Computed values

Task: estimate the DFT (LDA) result for ordered ZrIn₀.₅Al₀.₅ (P4/mmm, tetragonal) (-1% (100) biaxial strain).
Answer: lowest q = 0 optical phonon frequency ν_opt (minus sign if imaginary) 107.8 cm⁻¹

Task: estimate the HISS result for Mg2La2Pd (I4/mmm).
Answer: lowest q = 0 optical phonon frequency ν_opt (minus sign if imaginary) 53.17 cm⁻¹

Q: What does PET-OMat-S (machine-learned potential) give for NiPtBi₂O₈ (P2/m, monoclinic)?
A: The lowest q = 0 optical phonon frequency ν_opt (minus sign if imaginary) is 49.02 cm⁻¹.

Task: estimate the DFT (PBEsol) result for Ba₂PSbO₆ (Fm3̄m, cubic).
Answer: lowest q = 0 optical phonon frequency ν_opt (minus sign if imaginary) -76.20 cm⁻¹, mean clamped-ion dielectric constant 5.739, isotropically averaged refractive index n(λ → ∞) 2.396 and birefringence Δn (n_e − n_o) 0.000

Q: What does DFT (PBEsol) give for BiGaO₃ (Cm, monoclinic)?
A: The lowest q = 0 optical phonon frequency ν_opt (minus sign if imaginary) is 69.50 cm⁻¹, the mean clamped-ion dielectric constant is 5.699 and the isotropically averaged refractive index n(λ → ∞) is 2.387.

Task: estimate the PET-OMat-S+D3(BJ) (machine-learned potential) result for MoSTe (Cm).
Answer: lowest q = 0 optical phonon frequency ν_opt (minus sign if imaginary) 82.54 cm⁻¹

Task: estimate the DFT (PBEsol) result for Hf₂Ru₆B (Fm3̄m, cubic).
Answer: lowest q = 0 optical phonon frequency ν_opt (minus sign if imaginary) 85.29 cm⁻¹, total EPC strength λ 1.059 and average distance an electron travels between collisions at 300 K 2.650 nm

Task: estimate the SevenNet-0 (machine-learned potential) result for Cu₅Ni (P4/mmm, tetragonal).
Answer: lowest q = 0 optical phonon frequency ν_opt (minus sign if imaginary) 76.27 cm⁻¹

Task: estimate the PET-OMat-S (machine-learned potential) result for In₄GaP₃As₂ (Imm2, orthorhombic).
Answer: lowest q = 0 optical phonon frequency ν_opt (minus sign if imaginary) 46.26 cm⁻¹, lattice thermal conductivity at 300 K, averaged over x, y and z 17.13 W/(m·K) and orientation-averaged phonon thermal conductivity at 300 K for isotopically pure material 17.20 W/(m·K)

Task: estimate the DFT (r2SCAN) result for Cs₂SrZn₂Se₃S (Cm, monoclinic).
Answer: lowest q = 0 optical phonon frequency ν_opt (minus sign if imaginary) 44.57 cm⁻¹

Q: What does r²SCAN+D3(BJ) give for FrAgCu2Se2 (C2/m)?
A: The lowest q = 0 optical phonon frequency ν_opt (minus sign if imaginary) is 46.01 cm⁻¹, the mean clamped-ion dielectric constant is 4.990 and the isotropically averaged refractive index n(λ → ∞) is 2.234.

In experiments on FeS2 (Pa-3) at ambient pressure, the thermal conductivity is 38 W/(m K) (273 K).
Task: estimate the DFT (r2SCAN) result for pyrite ferrous disulfide (at p = 5 GPa).
Answer: lowest q = 0 optical phonon frequency ν_opt (minus sign if imaginary) 226.8 cm⁻¹, lattice thermal conductivity at 300 K, averaged over x, y and z 53.62 W/(m·K) and orientation-averaged phonon thermal conductivity at 300 K for isotopically pure material 58.70 W/(m·K)

Q: What does PET-MAD-S 1.6 (machine-learned potential) give for NaLiCdSiS₂Se₂ (P1, triclinic)?
A: The lowest q = 0 optical phonon frequency ν_opt (minus sign if imaginary) is 56.81 cm⁻¹.

Task: estimate the HISS result for Nb3TaMo4 (P4/mmm).
Answer: lowest q = 0 optical phonon frequency ν_opt (minus sign if imaginary) 46.35 cm⁻¹

Q: What does BEEF-vdW give for LiVTe₂ (P6₃/mmc, hexagonal) (+1% (0001) biaxial strain) (remark: doubtful: the result may have an error that comes from the set-up or the analysis)?
A: The lowest q = 0 optical phonon frequency ν_opt (minus sign if imaginary) is -59.24 cm⁻¹.

Task: estimate the PET-OMat-S (machine-learned potential) result for TiV₂C (Cmcm, orthorhombic).
Answer: lowest q = 0 optical phonon frequency ν_opt (minus sign if imaginary) 181.4 cm⁻¹

Q: What does PET-OMat-S (machine-learned potential) give for Ru₂Co₃Ga (Cmmm, orthorhombic)?
A: The lowest q = 0 optical phonon frequency ν_opt (minus sign if imaginary) is -28.96 cm⁻¹.

In the lab, unstrained GeSe2 (phase not stated) shows a refractive index of 2.65 (at 589 nm, least principal value).
Q: What does DFT (PBEsol) give for GeSe₂ (germanium(IV) selenide) (I4̄2d, tetragonal) (+1.5% (110) biaxial strain)?
A: The lowest q = 0 optical phonon frequency ν_opt (minus sign if imaginary) is 43.90 cm⁻¹, the mean clamped-ion dielectric constant is 8.083 and the isotropically averaged refractive index n(λ → ∞) is 2.843.

Q: What does PET-OMat-S (machine-learned potential) give for ScLaSi₂ (Amm2, orthorhombic)?
A: The lowest q = 0 optical phonon frequency ν_opt (minus sign if imaginary) is 151.1 cm⁻¹.

Q: What does DFT (PBEsol) give for CdIn₂SiO₆ (R3, rhombohedral) (lattice parameters set to ZnIn₂SiO₆ values)?
A: The lowest q = 0 optical phonon frequency ν_opt (minus sign if imaginary) is 116.8 cm⁻¹, the mean clamped-ion dielectric constant is 4.497, the isotropically averaged refractive index n(λ → ∞) is 2.121 and the birefringence Δn (n_e − n_o) is -0.073.

Q: What does PET-OMat-S (machine-learned potential) give for Ga₂Al₂N₃P (Cmm2, orthorhombic)?
A: The lowest q = 0 optical phonon frequency ν_opt (minus sign if imaginary) is 140.5 cm⁻¹.

Q: What does DFT (LDA) give for Li₃PS₄ (lithium tetrathiophosphate) (I4̄2m, tetragonal) (lattice parameters set to Li₃PSe₄ values)?
A: The lowest q = 0 optical phonon frequency ν_opt (minus sign if imaginary) is 98.14 cm⁻¹, the mean clamped-ion dielectric constant is 4.122, the isotropically averaged refractive index n(λ → ∞) is 2.030 and the birefringence Δn (n_e − n_o) is 0.046.

Task: estimate the DFT (PBEsol) result for Al₃B₂NAs₄ (R3m, rhombohedral) (lattice parameters set to Ga₃B₂NAs₄ values).
Answer: lowest q = 0 optical phonon frequency ν_opt (minus sign if imaginary) 57.82 cm⁻¹

Q: What does DFT (PBEsol) give for WNb2Mo3 (Cmmm)?
A: The lowest q = 0 optical phonon frequency ν_opt (minus sign if imaginary) is 65.92 cm⁻¹, the total EPC strength λ is 0.281 and the average distance an electron travels between collisions at 300 K is 15.71 nm.

Task: estimate the PET-OMat-S (machine-learned potential) result for Ca₄NSbTe (Cmcm, orthorhombic).
Answer: lowest q = 0 optical phonon frequency ν_opt (minus sign if imaginary) 75.70 cm⁻¹, lattice thermal conductivity at 300 K, averaged over x, y and z 3.223 W/(m·K) and orientation-averaged phonon thermal conductivity at 300 K for isotopically pure material 3.254 W/(m·K)

Task: estimate the DFT (r2SCAN) result for Ga₃Al₂As₃P₂ (Cm, monoclinic) (strained +0.75% in shear between [001] and [010]).
Answer: lowest q = 0 optical phonon frequency ν_opt (minus sign if imaginary) 74.64 cm⁻¹

Task: estimate the DFT (PBEsol) result for K2La2SSe3 (P3m1).
Answer: lowest q = 0 optical phonon frequency ν_opt (minus sign if imaginary) 32.19 cm⁻¹, mean clamped-ion dielectric constant 5.306, isotropically averaged refractive index n(λ → ∞) 2.304 and birefringence Δn (n_e − n_o) -0.322

Q: What does SevenNet-l3i5 (machine-learned potential) give for CdGa₂O₄ (cadmium gallium oxide) (P4̄2m, tetragonal)?
A: The lowest q = 0 optical phonon frequency ν_opt (minus sign if imaginary) is 87.93 cm⁻¹.

Task: estimate the GFN1-xTB (tight binding) result for AgBrCl (P21/m) (-1% uniaxial strain along [010]) (remark: doubtful: it relaxed to a cell whose proportions differ from the given one's by over 8%).
Answer: lowest q = 0 optical phonon frequency ν_opt (minus sign if imaginary) 27.23 cm⁻¹

Task: estimate the GFN1-xTB (tight binding) result for CaF2-type nickel disilicide (+3% strain along [110], no Poisson relaxation).
Answer: lowest q = 0 optical phonon frequency ν_opt (minus sign if imaginary) 125.4 cm⁻¹

Q: What does DFT (PBEsol) give for Zr6GaSi (P-6m2)?
A: The lowest q = 0 optical phonon frequency ν_opt (minus sign if imaginary) is 60.03 cm⁻¹.

Task: estimate the DFT (PBEsol) result for ordered AlP₀.₆Sb₀.₄ (R3m, rhombohedral).
Answer: lowest q = 0 optical phonon frequency ν_opt (minus sign if imaginary) 40.45 cm⁻¹